Simulation summary

| Compound | Space group | System | Method | E_surf [J m-2] |
|---|---|---|---|---|
| (100)-oriented PtGeS surface | Pca2_1, No. 29 | 11.7 Å slab | r²SCAN | 1.27 |
| (0001)-oriented ilmenite-type TiSnO3 surface | R-3, No. 148 | - | r2SCAN+rVV10 | 0.13 |
| (110)-oriented MgRuNiGa surface | F-43m, No. 216 | 6.3 Å slab | r2SCAN+rVV10 | 2.00 |
| (112)-oriented ScZrSb surface | I4/mmm, No. 139 | - | r²SCAN | 1.22 |
| (010)-oriented CsHg5Cl11 surface | C2/m, No. 12 | outermost layer 2 Cl, subsurface 2 Hg | r2SCAN+rVV10 | 0.19 |
| (010)-oriented HfTi2N3 surface | Immm, No. 71 | - | r²SCAN | 1.54 |
| (110)-oriented Ca2MnTa2O8 surface | C2/c, No. 15 | outermost layer CaO, subsurface O | r2SCAN+U | 0.92 |
| (111)-oriented Ta3W surface | P4/mmm, No. 123 | - | r²SCAN | 2.89 |
| SrAg2GeS4 | I222 | (010) surface | r²SCAN | 0.30 |
| CoNi8 | I4/mmm | (301) surface, ending in CoNi8 over CoNi8 | r²SCAN | 2.18 |
| (101)-oriented Al2Te4O11 surface | Pc, No. 7 | - | r²SCAN | 0.61 |
| (010)-oriented Bi2Au4O5 surface | Pnna, No. 52 | - | r²SCAN | 0.48 |
| Mg3ZnS4 | P-43m | (331) surface | r²SCAN | 0.82 |
| (100)-oriented FeIrO4 surface | I4_1md, No. 109 | - | r²SCAN | 1.20 |
| (10-10)-oriented NiCu surface | P6_3/mmc, No. 194 | outermost layer Ni, subsurface 2 Cu | r²SCAN | 1.93 |
| CuGaSi2P4 | I-4 | (211) surface | r²SCAN | 1.08 |